YRh2Zn3 [Pma2] / r2SCAN meta-GGA / volume of the conventional unit cell (36 atoms) 594.4 Å³
MoRhPt3 [#8] / r2SCAN meta-GGA / volume of the conventional unit cell (20 atoms) 299.4 Å³ / volume per atom 14.97 Å³
Co4Ni2Al3In3 [#139] / PET-OMat-S (machine-learned potential) / volume of the conventional unit cell 327.3 Å³ / number of formula units Z 2
Mg2ZnNi [#123] / DFT (PBEsol) / volume of the conventional unit cell 60.69 Å³ / number of atoms in the cell 4
BaSrZrTiO6 [#216] / DFT (PBE) / volume of the conventional unit cell (40 atoms) 546.7 Å³
Fr2SnAs2 [Ibam] / r2SCAN meta-GGA / volume of the conventional unit cell (Z = 4) 843.0 Å³ / volume per atom 42.15 Å³
CsPrS2 [#166] / PET-OMat-S (machine-learned potential) / volume of the conventional unit cell (hexagonal axes) 386.7 Å³ / number of atoms in the cell 12
Cd4ZnSe2Te3 [Imm2] / Stillinger-Weber (force field) / volume of the conventional unit cell (20 atoms) 604.8 Å³